Ir2CdAl in P4/mmm, no. 123 / PBEsol / unit cell volume 59.17 Å³ / number of atoms in the cell 4
Cd5BeS3Se3 in P3m1 / r²SCAN / unit cell volume (12 atoms) 303.6 Å³
Y6Ga2Al in Immm / r²SCAN / volume of the conventional unit cell (Z = 4) 979.9 Å³ / volume per atom 27.22 Å³
W2Ta in I4/mmm, no. 139 / PBEsol / unit cell volume (Z = 2) 97.34 Å³ / volume per atom 16.22 Å³
NiAs-type MgTe in P63/mmc / TM / volume of the unit cell (Z = 2) 102.4 Å³ / volume per atom 25.59 Å³
vanadium monotelluride in Cmcm, no. 63 / PET-OMat-S (machine-learned potential) (remark: doubtful: it relaxed to a cell whose proportions differ from the given one's by over 8%) / unit cell volume (8 atoms) 175.7 Å³ / volume per atom 21.97 Å³
Cs3KGe in I-43m, no. 217 / r²SCAN / unit cell volume (40 atoms) 3119 Å³ / volume per atom 77.98 Å³
NiAs-type MgSe in P63/mmc / PET-OMat-S (machine-learned potential) / unit cell volume 83.87 Å³ / number of atoms in the cell 4